According to r2SCAN meta-GGA, SrFeTeO6 [C2] has a ρ of 4.96 g/cm³, a signed distance to the hull of all other phases (positive above) of -15 meV/atom and an atomisation energy per atom of 4.66 eV per atom.

At the r2SCAN meta-GGA level, YZr<sub>3</sub> [Cmcm] shows a number of 4d electrons per yttrium atom in filled states of 2.2, an occupied Y 4d band center relative to the Fermi level of -1.31 eV, a number of 4d electrons per zirconium atom in filled states of 3.0 and an occupied Zr 4d band center relative to the Fermi level of -1.22 eV.

According to r2SCAN+rVV10, SrSnS<sub>2</sub> [Pmn2<sub>1</sub>] has an effective mass of holes in the c direction of 0.15 mₑ, an a-axis hole effective mass of 0.23 mₑ and an effective mass of holes in the b direction of 4.1 mₑ.

According to r2SCAN meta-GGA, MgAu<sub>4</sub>Zn<sub>3</sub> [P4/mmm] has a wavelength of the dip in reflectivity of 560 nm and a reflectivity at the bottom of the spectral dip of 70 %.

At the r2SCAN meta-GGA level, YCo<sub>2</sub>GeSi [I4mm] shows an elastic stiffness C11 of 265 GPa, an elastic stiffness C12 of 92.3 GPa, an elastic stiffness C13 of 98.7 GPa, an elastic stiffness C33 of 227 GPa, an elastic stiffness C44 of 110 GPa and an elastic stiffness C66 of 116 GPa.

According to r2SCAN meta-GGA, Ti3VPt12 [P4/mmm] has a DOS at the Fermi level of 0.37 per eV per atom.

At the a learned potential level, non-crystalline silicon lanthanum oxynitride (La/(Si+La) = 0.22, N/(N+O) = 0.12) shows a mass density of 3.322 g/cm³, a number of atoms per unit volume of 69.117 atoms/nm³ and a mean coordination of the cations of 4.609.

According to r2SCAN meta-GGA, BaSr<sub>2</sub>LaIn<sub>4</sub> [R-3m] has a zz component of the Ba electric-field-gradient tensor in its principal axis system of 0.51 ×10²¹ V/m², an EFG asymmetry (Ba) of 0.00, a Ba quadrupolar coupling constant C<sub>Q</sub> (absolute value) of 2.89 MHz, a maximum barium nuclear quadrupole resonance (NQR) frequency of 1.45 MHz, a zz component of the Sr electric-field-gradient tensor in its principal axis system of 1.25 ×10²¹ V/m² and an EFG asymmetry (Sr) of 0.00.